{"compound": "PbAs2O6", "space_group": "P-31m", "system": "native lead interstitial", "method": "r2SCAN with HSE06 band edges", "remark": "further charges may be stable", "zero-phonon transition energy for hole capture by the q = +1 defect [eV]": 2.95, "Franck–Condon relaxation energy on hole trapping by the +1 charge state [eV]": 0.73, "average phonon energy for hole capture in charge state +1 [meV]": 55, "lower bound on the HR factor for hole capture at charge +1": 13.3, "classical barrier for nonradiative hole capture in charge state +1 [eV]": 1.70, "PL peak position for radiative hole capture by the +1 charge state [eV]": 2.22}
{"compound": "SrCu2O2", "space_group": "I4_1/amd", "system": "fluorine on the oxygen site", "method": "r2SCAN with HSE06 band edges", "zero-phonon transition energy for hole capture by the q = 0 defect [eV]": 1.92, "Franck–Condon relaxation energy on hole trapping by the 0 charge state [eV]": 0.68, "average phonon energy for hole capture in charge state 0 [meV]": 25, "classical barrier for nonradiative hole capture in charge state 0 [eV]": 0.56, "PL peak position for radiative hole capture by the 0 charge state [eV]": 1.24, "emission FWHM at 300 K for hole capture in charge state 0 [eV]": 0.46}
{"compound": "2H-tin disulfide", "space_group": "P-3m1", "system": "native tin interstitial", "method": "HSE", "remark": "further charges may be stable", "zero-phonon line (ZPL) for electron capture at q = +3 [eV]": 1.68, "mean energy of the phonons coupled to electron capture by a center of charge +3 [meV]": 32}
{"compound": "Cu2InAlS4", "space_group": "I-42m", "system": "fluorine on the sulfur site", "method": "r2SCAN with HSE06 band edges", "zero-phonon transition energy for hole capture by the q = 0 defect [eV]": 1.17}
{"compound": "Li5ReO6", "space_group": "C2/m", "system": "molybdenum on the rhenium site", "method": "r2SCAN with HSE06 band edges", "zero-phonon line (ZPL) for electron capture at q = 0 [eV]": 2.32, "structural relaxation energy after a defect of charge 0 captures an electron [eV]": 1.44, "mean energy of the phonons coupled to electron capture by a center of charge 0 [meV]": 56, "HR factor S, lower limit (e⁻ capture, charge state 0)": 25.9, "classical nonradiative multiphonon (NMP) barrier for electron capture in charge state 0 [eV]": 0.13, "PL peak position for radiative electron capture by the 0 charge state [eV]": 0.87}
{"compound": "Al2(CN2)3", "space_group": "R-3c", "system": "Si on N's site", "method": "r2SCAN with HSE06 band edges", "remark": "further charges may be stable", "zero-phonon transition energy for hole capture by the q = -1 defect [eV]": 3.13, "Franck–Condon relaxation energy on hole trapping by the -1 charge state [eV]": 0.77, "average phonon energy for hole capture in charge state -1 [meV]": 86, "lower bound on the HR factor for hole capture at charge -1": 9.0, "PL peak position for radiative hole capture by the -1 charge state [eV]": 2.36}
{"compound": "double perovskite Ba2InSbO6", "system": "silicon on the antimony site", "method": "r2SCAN with HSE06 band edges", "remark": "further charges may be stable", "zero-phonon line (ZPL) for electron capture at q = 0 [eV]": 1.27, "structural relaxation energy after a defect of charge 0 captures an electron [eV]": 1.03, "mean energy of the phonons coupled to electron capture by a center of charge 0 [meV]": 57, "HR factor S, lower limit (e⁻ capture, charge state 0)": 18.1, "classical nonradiative multiphonon (NMP) barrier for electron capture in charge state 0 [eV]": 0.01}
{"compound": "matlockite-type strontium fluorochloride", "system": "native fluorine interstitial", "method": "r2SCAN with HSE06 band edges", "remark": "further charges may be stable", "zero-phonon line (ZPL) for electron capture at q = 0 [eV]": 5.38, "structural relaxation energy after a defect of charge 0 captures an electron [eV]": 1.41, "mean energy of the phonons coupled to electron capture by a center of charge 0 [meV]": 29, "HR factor S, lower limit (e⁻ capture, charge state 0)": 49.1, "classical nonradiative multiphonon (NMP) barrier for electron capture in charge state 0 [eV]": 2.78, "PL peak position for radiative electron capture by the 0 charge state [eV]": 3.96}